Simulation summary

According to DFT-PBEsol, Rb₄AuICl₂ [P2/m] has a cell volume V (Z = 1) of 316.9 Å³.

At the r2SCAN+rVV10 level, Bi₃Se₃O [P6₃/m] shows a cell volume V of 391.8 Å³ and a number of atoms in the cell of 14.

At the rVV10 level, TeI3 [Cm] shows a conventional cell volume of 671.5 Å³, a number of formula units Z of 4 and a volume per atom of 41.97 Å³.

At the PBE+D3(BJ) level, ordered In₀.₅Ga₀.₅S [P6₃mc] shows a volume of the conventional unit cell (8 atoms) of 190.6 Å³.

At the DFT-r2SCAN level, TiIr₂ [Cmmm] shows a unit cell volume of 174.2 Å³ and a number of formula units Z of 4.

At the DFT-r2SCAN level, HfPt₄ [I4/m] shows a volume of the unit cell of 160.8 Å³ and a number of formula units Z of 2.

At the DFT-PBE level, Ta₄ReNi₄Os [P4mm] shows a unit cell volume of 144.7 Å³ and a number of atoms in the cell of 10.

At the DFT-HSE06 level, ordered Ba₀.₅Sr₀.₅MgIn₃ [C222] shows a unit cell volume of 577.2 Å³, a number of atoms in the cell of 20 and a volume per atom of 28.86 Å³.

According to DFT-HSE06, CdZnS2 [Pmc21] has a cell volume of 180.7 Å³, a number of formula units Z of 2 and a volume per atom of 22.59 Å³.

According to DFT-r2SCAN, Na2Cr2SiS6 [C2/m] has a unit cell volume (Z = 2) of 415.6 Å³.

At the r2SCAN+rVV10 level, In₅S₄ [Pa-3] shows a unit cell volume of 1925 Å³ and a number of atoms in the cell of 72.

According to DFT-PBEsol, LaAg2Ga2 [I4/mmm] has a unit-cell volume of 204.0 Å³ and a number of formula units Z of 2.

At the DFT-PBEsol level, NbAlMo₆ [P4/mmm] shows a conventional cell volume (Z = 1) of 123.7 Å³.

According to DFT-PBEsol, InGaNSb [P3m1] has a cell volume (8 atoms) of 159.9 Å³.

According to HSEsol, Ba₂PtCoSb₂ [P-6m2] (remark: doubtful) has a volume of the conventional unit cell of 173.9 Å³ and a number of atoms in the cell of 6.

At the DFT-r2SCAN level, SrNb [P2₁/c] shows a volume of the unit cell (Z = 32) of 2298 Å³ and a volume per atom of 35.91 Å³.

According to BEEF-vdW, ordered BaSr₀.₅Ca₃.₅Mg [I4mm] has a cell volume V of 1045 Å³ and a number of atoms in the cell of 24.

At the r2SCAN+rVV10 level, SnClF (tin(II) chloride fluoride) [Pnma] shows a cell volume V (12 atoms) of 248.5 Å³.

At the DFT-r2SCAN level, BaCaRh2N2 [P-4m2] shows a unit cell volume of 110.1 Å³, a number of formula units Z of 1 and a volume per atom of 18.35 Å³.

At the DFT-r2SCAN level, Ta₃Al₅ [P4/mmm] shows a unit cell volume (Z = 1) of 129.2 Å³ and a volume per atom of 16.15 Å³.

According to DFT-r2SCAN, CuSnF₆ [P-1] has a unit-cell volume of 105.0 Å³, a number of formula units Z of 1 and a volume per atom of 13.13 Å³.

At the r2SCAN+rVV10 level, LiYTe₂ [R-3m] shows a unit cell volume (hexagonal axes) of 342.1 Å³ and a number of atoms in the cell of 12.

At the r2SCAN+rVV10 level, TlInCl₂ [P2₁/m] shows a cell volume of 231.9 Å³ and a number of atoms in the cell of 8.

At the MACE-MPA-0 (machine-learned potential) level, AlN (aluminum nitride) [P-6m2] shows a unit cell volume of 18.16 Å³ and a number of atoms in the cell of 2.

At the SevenNet-0 (machine-learned potential) level, SnGe₂ [C222₁] shows a conventional cell volume of 578.2 Å³, a number of atoms in the cell of 24 and a volume per atom of 24.09 Å³.

At the DFT-HSE06 level, Ga3AlP3As [Pmm2] shows a cell volume V of 168.2 Å³ and a number of formula units Z of 1.

At the DFT-r2SCAN level, SrCaSnPbTe₄ [P2/m] shows a volume of the unit cell (Z = 1) of 278.0 Å³.

At the DFT-r2SCAN level, MgCo3O4 [R-3m] shows a volume of the unit cell (hexagonal axes, Z = 3) of 221.0 Å³.

According to r2SCAN+rVV10, SrEr2O4 [Pnma] has a volume of the unit cell of 393.7 Å³ and a number of formula units Z of 4.

According to DFT-PBE, ZnV₂O₆ (zinc metavanadate) [C2/m] has a volume of the conventional unit cell of 242.1 Å³ and a number of atoms in the cell of 18.

According to DFT-r2SCAN, Na₂ZnCo₂O₅ [P2₁/m] has a unit-cell volume of 375.2 Å³, a number of formula units Z of 4 and a volume per atom of 9.380 Å³.

According to PBE+D3(BJ), HfSSe [P3m1] has a volume of the conventional unit cell of 68.59 Å³ and a number of atoms in the cell of 3.